{"compound": "C14H12Cl2OS", "space_group": "P1", "method": "r2SCAN+rVV10 shifted to the HSE06 gap", "optical absorption edge at 1 μm⁻¹ (direct transitions only) [eV]": 4.55, "calculated blueshift of the absorption onset from the bandgap [eV]": 0.03, "optical absorption edge at 10 μm⁻¹ (direct transitions only) [eV]": 4.58, "α_dir(589 nm) [per μm]": 0.00, "ideal PCE at 0.5 μm absorber thickness (direct transitions only) [%]": 0.0}
{"compound": "C32H26CuN8O10", "space_group": "P-1", "method": "r2SCAN+rVV10 shifted to the HSE06 gap", "optical absorption edge at 1 μm⁻¹ (direct transitions only) [eV]": 4.18, "calculated blueshift of the absorption onset from the bandgap [eV]": 0.42, "optical absorption edge at 10 μm⁻¹ (direct transitions only) [eV]": 4.46, "α_dir(589 nm) [per μm]": 0.00, "ideal PCE at 0.5 μm absorber thickness (direct transitions only) [%]": 0.0}
{"compound": "Ca4CdF10 (calcium cadmium fluoride)", "space_group": "R-3m", "method": "r2SCAN shifted to the HSE06 gap", "optical absorption edge at 1 μm⁻¹ (direct transitions only) [eV]": 7.45, "calculated blueshift of the absorption onset from the bandgap [eV]": 0.51, "optical absorption edge at 10 μm⁻¹ (direct transitions only) [eV]": 8.19, "α_dir(589 nm) [per μm]": 0.00, "ideal PCE at 0.5 μm absorber thickness (direct transitions only) [%]": 0.0}
{"compound": "C10H12O3", "space_group": "P-1", "method": "r2SCAN+rVV10 shifted to the HSE06 gap", "optical absorption edge at 1 μm⁻¹ (direct transitions only) [eV]": 4.68, "calculated blueshift of the absorption onset from the bandgap [eV]": 0.10, "optical absorption edge at 10 μm⁻¹ (direct transitions only) [eV]": 4.88, "α_dir(589 nm) [per μm]": 0.00, "ideal PCE at 0.5 μm absorber thickness (direct transitions only) [%]": 0.0}
{"compound": "SrBiO(BO3)", "space_group": "P21/c", "method": "r2SCAN shifted to the HSE06 gap", "optical absorption edge at 1 μm⁻¹ (direct transitions only) [eV]": 4.80, "calculated blueshift of the absorption onset from the bandgap [eV]": 0.15, "optical absorption edge at 10 μm⁻¹ (direct transitions only) [eV]": 5.05, "α_dir(589 nm) [per μm]": 0.00, "ideal PCE at 0.5 μm absorber thickness (direct transitions only) [%]": 0.0}
{"compound": "Cs2Ge3Cl8", "space_group": "C2/m", "method": "r2SCAN+rVV10 shifted to the HSE06 gap", "optical absorption edge at 1 μm⁻¹ (direct transitions only) [eV]": 3.99, "calculated blueshift of the absorption onset from the bandgap [eV]": 0.30, "optical absorption edge at 10 μm⁻¹ (direct transitions only) [eV]": 4.39, "α_dir(589 nm) [per μm]": 0.00, "ideal PCE at 0.5 μm absorber thickness (direct transitions only) [%]": 0.2}
{"compound": "Ba2Fe2Ti4O13", "space_group": "C2/m", "method": "r2SCAN+U shifted to the HSE06 gap", "optical absorption edge at 1 μm⁻¹ (direct transitions only) [eV]": 3.88, "calculated blueshift of the absorption onset from the bandgap [eV]": 0.05, "optical absorption edge at 10 μm⁻¹ (direct transitions only) [eV]": 4.11, "α_dir(589 nm) [per μm]": 0.00, "ideal PCE at 0.5 μm absorber thickness (direct transitions only) [%]": 0.1}
{"compound": "C16H39NaO6Si3", "space_group": "R3", "method": "r2SCAN+rVV10 shifted to the HSE06 gap", "optical absorption edge at 1 μm⁻¹ (direct transitions only) [eV]": 5.08, "calculated blueshift of the absorption onset from the bandgap [eV]": 0.28, "optical absorption edge at 10 μm⁻¹ (direct transitions only) [eV]": 6.16, "α_dir(589 nm) [per μm]": 0.00, "ideal PCE at 0.5 μm absorber thickness (direct transitions only) [%]": 0.0}
{"compound": "Rb2NaNpCl6 (rubidium sodium neptunium chloride)", "space_group": "P21/c", "method": "r2SCAN+rVV10 shifted to the HSE06 gap", "optical absorption edge at 1 μm⁻¹ (direct transitions only) [eV]": 4.98, "calculated blueshift of the absorption onset from the bandgap [eV]": 1.16, "optical absorption edge at 10 μm⁻¹ (direct transitions only) [eV]": 5.05, "α_dir(589 nm) [per μm]": 0.00, "ideal PCE at 0.5 μm absorber thickness (direct transitions only) [%]": 0.0}
{"compound": "Rb3CoF6 (rubidium hexafluorocobaltate(III))", "space_group": "C2/m", "method": "r2SCAN+U shifted to the HSE06 gap", "optical absorption edge at 1 μm⁻¹ (direct transitions only) [eV]": 4.29, "calculated blueshift of the absorption onset from the bandgap [eV]": 0.10, "optical absorption edge at 10 μm⁻¹ (direct transitions only) [eV]": 5.47, "α_dir(589 nm) [per μm]": 0.00, "ideal PCE at 0.5 μm absorber thickness (direct transitions only) [%]": 0.0}
{"compound": "CaMgCoF6 (calcium magnesium cobalt fluoride)", "space_group": "P-31c", "method": "r2SCAN+U shifted to the HSE06 gap", "optical absorption edge at 1 μm⁻¹ (direct transitions only) [eV]": 7.78, "calculated blueshift of the absorption onset from the bandgap [eV]": 2.53, "optical absorption edge at 10 μm⁻¹ (direct transitions only) [eV]": 8.96, "α_dir(589 nm) [per μm]": 0.00, "ideal PCE at 0.5 μm absorber thickness (direct transitions only) [%]": 0.0}
{"compound": "Li3Ca2NbO6 (lithium calcium niobium oxide)", "space_group": "C2/m", "method": "r2SCAN shifted to the HSE06 gap", "optical absorption edge at 1 μm⁻¹ (direct transitions only) [eV]": 5.64, "calculated blueshift of the absorption onset from the bandgap [eV]": 0.22, "optical absorption edge at 10 μm⁻¹ (direct transitions only) [eV]": 5.74, "α_dir(589 nm) [per μm]": 0.00, "ideal PCE at 0.5 μm absorber thickness (direct transitions only) [%]": 0.0}
{"compound": "Dy2O2(CN2)", "space_group": "P-3m1", "method": "r2SCAN shifted to the HSE06 gap", "remark": "4f levels left out", "optical absorption edge at 1 μm⁻¹ (direct transitions only) [eV]": 5.97, "calculated blueshift of the absorption onset from the bandgap [eV]": 0.79, "optical absorption edge at 10 μm⁻¹ (direct transitions only) [eV]": 6.32, "α_dir(589 nm) [per μm]": 0.00, "ideal PCE at 0.5 μm absorber thickness (direct transitions only) [%]": 0.0}
{"compound": "GeO2 (germanium(IV) oxide)", "space_group": "I4/m", "method": "r2SCAN shifted to the HSE06 gap", "optical absorption edge at 1 μm⁻¹ (direct transitions only) [eV]": 5.58, "calculated blueshift of the absorption onset from the bandgap [eV]": 0.61, "optical absorption edge at 10 μm⁻¹ (direct transitions only) [eV]": 6.25, "α_dir(589 nm) [per μm]": 0.00, "ideal PCE at 0.5 μm absorber thickness (direct transitions only) [%]": 0.0}
{"compound": "KBS2 (potassium metathioborate)", "space_group": "R-3c", "method": "r2SCAN shifted to the HSE06 gap", "optical absorption edge at 1 μm⁻¹ (direct transitions only) [eV]": 4.01, "calculated blueshift of the absorption onset from the bandgap [eV]": 0.25, "optical absorption edge at 10 μm⁻¹ (direct transitions only) [eV]": 4.30, "α_dir(589 nm) [per μm]": 0.00, "ideal PCE at 0.5 μm absorber thickness (direct transitions only) [%]": 0.1}
{"compound": "Li4CrNbTe2O12", "space_group": "P1", "method": "r2SCAN shifted to the HSE06 gap", "optical absorption edge at 1 μm⁻¹ (direct transitions only) [eV]": 3.38, "calculated blueshift of the absorption onset from the bandgap [eV]": 0.62, "optical absorption edge at 10 μm⁻¹ (direct transitions only) [eV]": 5.00, "α_dir(589 nm) [per μm]": 0.00, "ideal PCE at 0.5 μm absorber thickness (direct transitions only) [%]": 2.0}
{"compound": "Bi6UO12 (bismuth uranium oxide)", "space_group": "R-3", "method": "r2SCAN shifted to the HSE06 gap", "optical absorption edge at 1 μm⁻¹ (direct transitions only) [eV]": 4.15, "calculated blueshift of the absorption onset from the bandgap [eV]": 0.83, "optical absorption edge at 10 μm⁻¹ (direct transitions only) [eV]": 4.42, "α_dir(589 nm) [per μm]": 0.00, "ideal PCE at 0.5 μm absorber thickness (direct transitions only) [%]": 0.3}
{"compound": "Fe3CrV2(PO4)6", "space_group": "P1", "method": "r2SCAN+U shifted to the HSE06 gap", "optical absorption edge at 1 μm⁻¹ (direct transitions only) [eV]": 3.25, "calculated blueshift of the absorption onset from the bandgap [eV]": 0.14, "optical absorption edge at 10 μm⁻¹ (direct transitions only) [eV]": 4.40, "α_dir(589 nm) [per μm]": 0.00, "ideal PCE at 0.5 μm absorber thickness (direct transitions only) [%]": 1.1}
{"compound": "Cs2KPmCl6 (cesium potassium promethium chloride)", "space_group": "P21/c", "method": "r2SCAN+rVV10 shifted to the HSE06 gap", "remark": "4f levels left out", "optical absorption edge at 1 μm⁻¹ (direct transitions only) [eV]": 6.70, "calculated blueshift of the absorption onset from the bandgap [eV]": 0.08, "optical absorption edge at 10 μm⁻¹ (direct transitions only) [eV]": 6.80, "α_dir(589 nm) [per μm]": 0.00, "ideal PCE at 0.5 μm absorber thickness (direct transitions only) [%]": 0.0}
{"compound": "Cs3TlBr4 (cesium thallium bromide)", "space_group": "P2/c", "method": "r2SCAN shifted to the HSE06 gap+SOC", "optical absorption edge at 1 μm⁻¹ (direct transitions only) [eV]": 4.47, "calculated blueshift of the absorption onset from the bandgap [eV]": 0.06, "optical absorption edge at 10 μm⁻¹ (direct transitions only) [eV]": 4.62, "α_dir(589 nm) [per μm]": 0.00, "ideal PCE at 0.5 μm absorber thickness (direct transitions only) [%]": 0.0}
{"compound": "CaNi2(AsO4)2", "space_group": "R-3", "method": "r2SCAN+U shifted to the HSE06 gap", "optical absorption edge at 1 μm⁻¹ (direct transitions only) [eV]": 5.38, "calculated blueshift of the absorption onset from the bandgap [eV]": 0.60, "optical absorption edge at 10 μm⁻¹ (direct transitions only) [eV]": 5.53, "α_dir(589 nm) [per μm]": 0.00, "ideal PCE at 0.5 μm absorber thickness (direct transitions only) [%]": 0.0}
{"compound": "Cr2Ti6O15 (chromium titanium oxide)", "space_group": "P-1", "method": "r2SCAN+U shifted to the HSE06 gap", "optical absorption edge at 1 μm⁻¹ (direct transitions only) [eV]": 3.08, "calculated blueshift of the absorption onset from the bandgap [eV]": 0.29, "optical absorption edge at 10 μm⁻¹ (direct transitions only) [eV]": 3.94, "α_dir(589 nm) [per μm]": 0.00, "ideal PCE at 0.5 μm absorber thickness (direct transitions only) [%]": 3.9}
{"compound": "Cs3SrCa2F9 (cesium strontium calcium fluoride)", "space_group": "P-3m1", "method": "r2SCAN shifted to the HSE06 gap", "optical absorption edge at 1 μm⁻¹ (direct transitions only) [eV]": 8.98, "calculated blueshift of the absorption onset from the bandgap [eV]": 0.04, "optical absorption edge at 10 μm⁻¹ (direct transitions only) [eV]": 9.84, "α_dir(589 nm) [per μm]": 0.00, "ideal PCE at 0.5 μm absorber thickness (direct transitions only) [%]": 0.0}
{"compound": "BaH2Te2O8", "space_group": "P21/c", "method": "r2SCAN shifted to the HSE06 gap", "optical absorption edge at 1 μm⁻¹ (direct transitions only) [eV]": 4.58, "calculated blueshift of the absorption onset from the bandgap [eV]": 0.27, "optical absorption edge at 10 μm⁻¹ (direct transitions only) [eV]": 5.37, "α_dir(589 nm) [per μm]": 0.00, "ideal PCE at 0.5 μm absorber thickness (direct transitions only) [%]": 0.0}
{"compound": "Sr2MgSnO5 (strontium magnesium tin oxide)", "space_group": "Cmc21", "method": "r2SCAN shifted to the HSE06 gap", "optical absorption edge at 1 μm⁻¹ (direct transitions only) [eV]": 4.05, "calculated blueshift of the absorption onset from the bandgap [eV]": 0.27, "optical absorption edge at 10 μm⁻¹ (direct transitions only) [eV]": 5.16, "α_dir(589 nm) [per μm]": 0.00, "ideal PCE at 0.5 μm absorber thickness (direct transitions only) [%]": 0.0}
{"compound": "Rb2MoOCl5", "space_group": "I4mm", "method": "r2SCAN+U+rVV10 shifted to the HSE06 gap", "optical absorption edge at 1 μm⁻¹ (direct transitions only) [eV]": 3.10, "calculated blueshift of the absorption onset from the bandgap [eV]": 0.13, "optical absorption edge at 10 μm⁻¹ (direct transitions only) [eV]": 3.37, "α_dir(589 nm) [per μm]": 0.00, "ideal PCE at 0.5 μm absorber thickness (direct transitions only) [%]": 3.5}
{"compound": "C14H17N5", "space_group": "P-1", "method": "r2SCAN+rVV10 shifted to the HSE06 gap", "optical absorption edge at 1 μm⁻¹ (direct transitions only) [eV]": 3.65, "calculated blueshift of the absorption onset from the bandgap [eV]": 0.00, "optical absorption edge at 10 μm⁻¹ (direct transitions only) [eV]": 3.92, "α_dir(589 nm) [per μm]": 0.00, "ideal PCE at 0.5 μm absorber thickness (direct transitions only) [%]": 0.7}
{"compound": "BaZrNb2O8 (barium zirconium niobium oxide)", "space_group": "P-3m1", "method": "r2SCAN shifted to the HSE06 gap", "optical absorption edge at 1 μm⁻¹ (direct transitions only) [eV]": 5.81, "calculated blueshift of the absorption onset from the bandgap [eV]": 0.19, "optical absorption edge at 10 μm⁻¹ (direct transitions only) [eV]": 6.05, "α_dir(589 nm) [per μm]": 0.00, "ideal PCE at 0.5 μm absorber thickness (direct transitions only) [%]": 0.0}
{"compound": "C18H18N2O", "space_group": "P-1", "method": "r2SCAN+rVV10 shifted to the HSE06 gap", "optical absorption edge at 1 μm⁻¹ (direct transitions only) [eV]": 3.63, "calculated blueshift of the absorption onset from the bandgap [eV]": 0.26, "optical absorption edge at 10 μm⁻¹ (direct transitions only) [eV]": 3.71, "α_dir(589 nm) [per μm]": 0.00, "ideal PCE at 0.5 μm absorber thickness (direct transitions only) [%]": 1.0}
{"compound": "C11H12N4", "space_group": "P-1", "method": "r2SCAN+rVV10 shifted to the HSE06 gap", "optical absorption edge at 1 μm⁻¹ (direct transitions only) [eV]": 3.00, "calculated blueshift of the absorption onset from the bandgap [eV]": 0.03, "optical absorption edge at 10 μm⁻¹ (direct transitions only) [eV]": 3.15, "α_dir(589 nm) [per μm]": 0.00, "ideal PCE at 0.5 μm absorber thickness (direct transitions only) [%]": 4.5}
{"compound": "Be2ICl3", "space_group": "Cm", "method": "r2SCAN+rVV10 shifted to the HSE06 gap", "optical absorption edge at 1 μm⁻¹ (direct transitions only) [eV]": 6.64, "calculated blueshift of the absorption onset from the bandgap [eV]": 0.14, "optical absorption edge at 10 μm⁻¹ (direct transitions only) [eV]": 6.95, "α_dir(589 nm) [per μm]": 0.00, "ideal PCE at 0.5 μm absorber thickness (direct transitions only) [%]": 0.0}
{"compound": "RbZnScCl6 (rubidium zinc scandium chloride)", "space_group": "P-31c", "method": "r2SCAN+rVV10 shifted to the HSE06 gap", "optical absorption edge at 1 μm⁻¹ (direct transitions only) [eV]": 5.35, "calculated blueshift of the absorption onset from the bandgap [eV]": 0.01, "optical absorption edge at 10 μm⁻¹ (direct transitions only) [eV]": 5.72, "α_dir(589 nm) [per μm]": 0.00, "ideal PCE at 0.5 μm absorber thickness (direct transitions only) [%]": 0.0}